Within r²SCAN+SOC, SnSi₅As₈ (space group Pm) is found to have a unit-cell volume of 336.4 Å³ and a number of formula units Z of 1.
Sr₂CoPoO₆ (space group P2₁/c) was studied in r²SCAN+U, where its unit cell volume (Z = 2) equals 268.0 Å³.
strontium hafnium oxide (space group R3̄) was studied in PET-OMAD-S (machine-learned potential), where its unit cell volume (hexagonal axes, Z = 6) equals 434.4 Å³ and its volume per atom equals 14.48 Å³.
Zr₂N (zirconium nitride) (space group Pnnm) was studied in MS0, where its unit cell volume (Z = 2) equals 96.52 Å³ and its volume per atom equals 16.09 Å³.
Ga₃Al₃N₄P₂ (space group P3m1) was studied in MACE-MPA-0 (machine-learned potential), where its cell volume V equals 163.7 Å³, its number of formula units Z equals 1 and its volume per atom equals 13.64 Å³.
Within r2SCAN, Nb₃Mn₃N (niobium manganese nitride) (space group I4₁md) is found to have a conventional cell volume (56 atoms) of 786.2 Å³ and a volume per atom of 14.04 Å³.
Pb₅S₂Se₃ (space group I4/mmm) was studied in AM05, where its cell volume equals 549.9 Å³ and its number of formula units Z equals 2.
Within r²SCAN+rVV10, C₁₂H₁₆Br₂CuN₄O₄ (space group P2₁/c) is found to have a conventional cell volume of 815.1 Å³ and a number of atoms in the cell of 78.
Within PBE, wurtzite indium monoantimonide is found to have a conventional cell volume (4 atoms) of 147.4 Å³.
Within r2SCAN, Ag₅Si (silver silicide) (space group P6̄2m) is found to have a unit cell volume of 101.0 Å³ and a number of formula units Z of 1.
Within r2SCAN, In₆P₄SbAs (space group Pm) is found to have a cell volume (Z = 1) of 331.2 Å³.
Within SevenNet-l3i5 (machine-learned potential), Fe₃Co₄Si₂ (iron cobalt silicide) (space group P3̄m1) is found to have a unit cell volume (Z = 1) of 98.68 Å³.